Simulation summary

Task: estimate the DFT (PBE) result for Cu2Sb-type Mn2Sb.
Answer: total spin moment 0.00 μB/formula unit

Q: What does optB88-vdW give for InNiTlF6 (space group P312, No. 149)?
A: The total spin moment is 2.00 μB/formula unit.

Q: What does r2SCAN meta-GGA give for TaAl3N4 (space group P3m1, No. 156)?
A: The total spin moment is 0.00 μB/formula unit.

Q: What does r2SCAN meta-GGA give for IrTiZr (space group Pnma, No. 62)?
A: The total spin moment is 0.00 μB/formula unit.

Task: estimate the r2SCAN meta-GGA result for Ga4MgLi2 (space group P63/mmc, No. 194).
Answer: total spin moment 0.00 μB/formula unit

Task: estimate the r2SCAN meta-GGA result for Fe4SiP (space group P-6, No. 174).
Answer: total spin moment 7.87 μB/formula unit

Q: What does r2SCAN meta-GGA give for Tl3Dy5 (space group I4/mcm, No. 140) (remark: 4f moments left out)?
A: The total spin moment is 0.00 μB/formula unit.

Task: estimate the vdW-DF-C09 result for IrFe3N (space group Pm-3m, No. 221).
Answer: total spin moment 7.07 μB/formula unit